At the DD-RSH-CAM level, the point defect Mo_As in NbO5As (P4/n, #85) (remark: further charges may be stable) shows a (+/0) charge transition level above the VBM of 4.53 eV and a (+/0) charge transition level below the CBM of 1.80 eV. At the r²SCAN level, strontium metaniobate (SrNb2O6) (Pbam, #55) shows an electron Fröhlich parameter αe of 2.70, an Eb (electron polaron) of 200 meV, an electron effective mass including polaronic renormalisation of 1.6 m_0 and a mean LO phonon frequency ωLO of 74 meV. At the r²SCAN level, Sc2ReSi2 (P4/mbm) shows a mean Bader atomic volume of scandium of 10.4 Å³, a mean Bader atomic volume of rhenium of 24.2 Å³ and a mean Bader atomic volume of silicon of 18.9 Å³. At the mBEEF level, LiRbCsSb (P21/m, #11) shows an average volume per atom of 42.0 Å³ per atom.